r2SCAN with HSE06 band edges run on Ba1 Ge2 O5 in Cmce, #64, substitutional fluorine impurity at the oxygen site (FO), atomic position 8e: 0.25, 0.25, 0.25 finished: transition level above valence band (+1/0) = 3.88 eV, transition level below conduction band (+1/0) = 0.02 eV
r2SCAN+U run on Br4 I2 Np1 Tl2 in C2/m, #12 finished: net moment = 0.33 μB/atom
r2SCAN+U run on Ag1 Cu1 O4 Rh1 in Imma, #74 finished: resistivity times mean free path along worst axis = 53.4 ×10⁻¹⁶ Ω m², spin polarisation of current = -99 %
r2SCAN+rVV10 run on HfSe2(0001) deposited on Bi2O2S(110) finished: work of separation = 0.311 J/m², shortest distance across = 3.36 Å, interface dipole = 0.438 eV
RPA@PBEsol run on Ru2Rh in P-6m2 (remark: doubtful: it includes the strain energy of another functional's geometry) finished: energy of formation = 0.00 eV/atom
HSE06 hybrid DFT run on BaPdSn2Ge in I4mm finished: calculated band gap = 0.00 eV
r2SCAN shifted to the HSE06 gap run on KNaPtF6 in P312 finished: refractive index at 589 nm (across c) = 1.50, refractive index at 589 nm (along c) = 1.48
r2SCAN+rVV10 run on Ge1 Mn6 Po4 in P4/nmm, #129 finished: calculated band gap = 0.40 eV